Calculated properties

cubic Co7W in Fm-3m, #225 by EAM (force field) => unit-cell volume (32 atoms) 379.8 Å³
ZrCoZn4 in Pmma by r²SCAN => volume of the conventional unit cell 178.4 Å³, number of formula units Z 2
orthorhombic Hg3CdSTe3 in Pmm2, #25 by r²SCAN => volume of the unit cell 262.7 Å³, number of formula units Z 1
tetragonal Tl4KTe3 in I4/mcm, #140 by r²SCAN+rVV10 => volume of the unit cell (Z = 4) 1045 Å³
tetragonal PtRh4Ta5 in P4/mmm, #123 by PET-OMat-S (machine-learned potential) => volume of the conventional unit cell (Z = 1) 160.3 Å³
orthorhombic RhMn2B2 in Cmmm, #65 by r²SCAN => cell volume 100.1 Å³, number of atoms in the cell 10
Sb2Te3 in C2/m by r²SCAN+D4 => volume of the unit cell (20 atoms) 676.0 Å³
monoclinic CoCd4O5 in C2/m, #12 by PBE+U => cell volume V 257.4 Å³, number of formula units Z 2